Calculated properties

PET-OMAD-S (machine-learned potential) gives ordered Ga0.5Al0.5N in R-3m, no. 166 a lowest zone-center optical phonon frequency (negative if imaginary) of 136.9 cm^-1, a lattice thermal conductivity at 300 K, averaged over x, y and z of 11.85 W m-1 K-1, a lattice contribution to the thermal conductivity normal to the c axis at 300 K of 13.44 W m-1 K-1, a lattice thermal conductivity in the c direction at 300 K of 8.668 W m-1 K-1 and a directionally averaged lattice thermal conductivity at 300 K without isotope scattering of 11.90 W m-1 K-1.

r2SCAN+D4 predicts that Bi3SbTe6 in R-3m has a shear elastic modulus of 17 GPa and a Young's modulus E of 43 GPa.

r2SCAN with spin–orbit coupling predicts that holes in BaIn2As2 in P2/m (remark: The undoped crystal's own electrons and holes change the coefficient by 10 μV/K or more up to 10¹⁸ per cm³ at 600 K and up to 10¹⁹ at 900 K, and the second set's often at heavier doping and lower temperature too. Those values hang on the gap, and on giving electrons and holes the same relaxation time. r2SCAN usually makes a gap too narrow. HSE06 gives these bands a gap of 0.67 eV) has a S at carrier concentration 1e+18 cm⁻³ and T = 600 K of 467 μV/K, a S at carrier concentration 1e+19 cm⁻³ and T = 600 K of 303 μV/K, a S at carrier concentration 1e+20 cm⁻³ and T = 600 K of 130 μV/K and a S at carrier concentration 1e+21 cm⁻³ and T = 600 K of 46 μV/K.

r2SCAN+rVV10 gives the 237Np Mössbauer resonance in Np(BH4)4 in P42/nmc, no. 137 a Np IS vs. NpAl2 of -8 mm/s.

SevenNet-0 (machine-learned potential) predicts that PtAgCuAl in P42/mmc has a ΔEf of -0.39 eV per atom.

r2SCAN+rVV10 with HSE06 band edges predicts that InOCl on MgAl2S4 has a band offset CBM(InOCl) − CBM(MgAl2S4) of -1.58 eV.

HSE12s predicts that SrNi2As2 in I4/mmm, no. 139 has a DOS within ~0.2 eV of EF of 0.355 states/eV per atom.

r2SCANh predicts that Ba5Bi2O2 in Pnma, no. 62 has a calculated Eg (direct) of 1.65 eV, a calculated band-gap energy (incl. SOC) of 1.16 eV, a mass per unit volume of 5.83 g/cm^3 and a formation energy ΔEcp relative to the most competing phases of 30 meV per atom.

hybrid DFT (HSE06) predicts that Ba3SrO4 in I4/mmm has a volume of 20.2 A^3/atom.

r2SCAN+rVV10 with HSE06 band edges gives an interstitial Ru atom in alpha-GeTe (in the growth that favours it most) a formation energy (charge +3, Fermi level at VBM) of 3.15 eV, a formation energy (charge +1, Fermi level at VBM) of 2.44 eV, a formation energy (charge 0, Fermi level at VBM) of 2.44 eV, a formation energy (charge -1, Fermi level at VBM) of 2.81 eV and a formation energy (charge -2, Fermi level at VBM) of 3.25 eV.

DFT (r2SCAN) gives La2CuGe6 in Amm2 a plasma frequency of 3.60 eV, an rms band velocity at the Fermi level of 6.30 ×10⁵ m/s, a bulk resistivity × electron mean free path of 26.1 ×10⁻¹⁶ Ω m², a minimum plasma frequency of 2.24 eV, a largest principal plasma frequency of 4.25 eV and a ρλ along the most favorable axis of 19.8 ×10⁻¹⁶ Ω m².

DFT (r2SCAN) gives La2NiPtCu4 in Pc, no. 7 (2 + 2 superlattice) a ΔEf of -0.37 eV per atom.

r2SCAN+U gives KCuPO4 in P21 a nearest-neighbour bond length d(P–O) of 1.51 angstrom, a nearest-neighbour bond length d(Cu–O) of 1.91 angstrom and a nearest-neighbour bond length d(K–O) of 2.66 angstrom.

DFT (PBEsol) predicts that MgV47N24 in Cm, no. 8 has a bulk elastic modulus of 284 GPa.

DFT (r2SCAN) gives Ca7Pt2Ag2 in Imm2, no. 44 a plasma frequency of 3.16 eV, an rms band velocity at the Fermi level of 4.68 ×10⁵ m/s, a bulk resistivity × electron mean free path of 24.6 ×10⁻¹⁶ Ω m², a minimum plasma frequency of 3.09 eV, a largest principal plasma frequency of 3.27 eV and a ρλ along the most favorable axis of 24.1 ×10⁻¹⁶ Ω m².

DFT (r2SCAN) predicts that ZrAs2O7 in C2/c, no. 15 has a shear elastic modulus of 45.9 GPa, a Young's modulus E of 116 GPa, a Poisson ratio of 0.26, a mass per unit volume of 4.11 g/cm^3, a bulk modulus of 75.9 GPa and a universal anisotropy index A^U of 1.5.